| formula | space group | functional | result |
|---|---|---|---|
| CaCuRhF6 | P4_2nm, tetragonal | r²SCAN | high-frequency dielectric constant 6.77; ionic dielectric constant 3.67; RI 2.60; optical birefringence 0.327; sub-bandgap reflectance 0.198; high-frequency polarizability α∞ 19.0 Å³ per formula unit |
| NH4V3O8 | P2_1/m, monoclinic | r²SCAN+rVV10 | average atomic basin volume of nitrogen from Bader analysis 14.9 Å3; average atomic basin volume of hydrogen from Bader analysis 2.7 Å3; average atomic basin volume of vanadium from Bader analysis 6.7 Å3; average atomic basin volume of oxygen from Bader analysis 14.4 Å3 |